Calculated properties

At the r²SCAN level, monoclinic TiMo5 (space group C2/m) shows a cell volume V of 187.2 Å³ and a number of formula units Z of 2.
At the r²SCAN+rVV10 level, monoclinic Tl4HgSeS2 (space group Cc) shows a cell volume V (32 atoms) of 875.5 Å³ and a volume per atom of 27.36 Å³.
At the r²SCAN level, rhombohedral ZrTiS4 (space group R-3m) shows a cell volume V (hexagonal axes, 18 atoms) of 325.3 Å³ and a volume per atom of 18.07 Å³.
According to r²SCAN, tetragonal LiZrAu2Sn2 (space group I-42d) has a cell volume V (24 atoms) of 531.6 Å³.
According to rev-vdW-DF2, WMoS4 (space group P-6m2) has a cell volume V of 107.6 Å³ and a number of atoms in the cell of 6.
According to PBE+D3(BJ), trigonal TaNbS2Se2 (space group P3m1) has a cell volume V (6 atoms) of 120.3 Å³ and a volume per atom of 20.05 Å³.
At the PBEsol level, tetragonal Zr4In (space group I4/m) shows a cell volume V of 218.8 Å³, a number of atoms in the cell of 10 and a volume per atom of 21.88 Å³.
At the r²SCAN level, orthorhombic Pt2B (space group Pnnm) shows a cell volume V of 78.55 Å³, a number of atoms in the cell of 6 and a volume per atom of 13.09 Å³.
According to r²SCAN+rVV10, PbFCl-type ZrOS has a cell volume V of 82.08 Å³ and a number of atoms in the cell of 6.
According to PBE+U, orthorhombic MgVB3O7 (space group Cmme) has a cell volume V of 424.8 Å³ and a number of atoms in the cell of 48.
According to PET-OMAD-S (machine-learned potential), cubic BaSr3O4 (space group Pm-3m) has a cell volume V (8 atoms) of 143.7 Å³ and a volume per atom of 17.97 Å³.
At the r²SCAN level, tetragonal ZrPt5Ga (space group P4/mmm) shows a cell volume V of 114.5 Å³, a number of atoms in the cell of 7 and a volume per atom of 16.36 Å³.
According to r²SCAN, tetragonal CaMg2Zn3 (space group P4/mmm) has a cell volume V of 117.0 Å³, a number of atoms in the cell of 6 and a volume per atom of 19.50 Å³.
At the r²SCAN level, monoclinic ZrSnMoO6 (space group Cm) shows a cell volume V of 204.0 Å³ and a number of atoms in the cell of 18.
At the r²SCAN level, tetragonal NiIr3 (space group I4/mmm) shows a cell volume V of 107.4 Å³, a number of atoms in the cell of 8 and a volume per atom of 13.42 Å³.
According to HSE06, orthorhombic Zr2Ni3 (space group Cmce) has a cell volume V of 302.6 Å³ and a number of formula units Z of 4.
At the r²SCAN level, tetragonal LaYOs4Si4 (space group P4/nmm) shows a cell volume V of 346.4 Å³ and a number of formula units Z of 2.
According to r²SCAN+rVV10, vacancy-ordered layered perovskite Cs3Bi2Br9 has a cell volume V (Z = 1) of 529.2 Å³.
At the r²SCAN+rVV10 level, monoclinic Rb3HoSb2Te6 (space group C2/m) shows a cell volume V of 882.5 Å³ and a number of atoms in the cell of 24.
At the PET-OMat-S (machine-learned potential) level, monoclinic Sc3InN4 (space group P2_1/m) shows a cell volume V of 190.3 Å³ and a number of formula units Z of 2.
At the r²SCAN level, cubic W24Mo7Si (space group Fm-3m) shows a cell volume V (128 atoms) of 2015 Å³.
At the MACE-MPA-0 (machine-learned potential) level, Fe3Rh (space group Fm-3m) shows a cell volume V of 205.1 Å³ and a number of atoms in the cell of 16.
At the HSE06 level, orthorhombic KNa2AuS2 (space group Pnnm) shows a cell volume V of 342.5 Å³ and a number of atoms in the cell of 12.
According to r²SCAN+U, monoclinic Bi5V2O12 (space group C2) has a cell volume V of 538.5 Å³ and a number of formula units Z of 2.